HSE06 + SOC gives electrons in BaAl2GeS6 (space group P1) a Seebeck coefficient at 600 K (doping 1e+18 per cm³) of -709 μV/K, a Seebeck coefficient at 600 K (doping 1e+19 per cm³) of -511 μV/K, a Seebeck coefficient at 600 K (doping 1e+20 per cm³) of -315 μV/K and a Seebeck coefficient at 600 K (doping 1e+21 per cm³) of -128 μV/K.
SOGGA gives NbP$_{2}$Ti (space group P-3m1) a lowest optical phonon at the zone centre (negative if imaginary) of 218.8 cm⁻¹.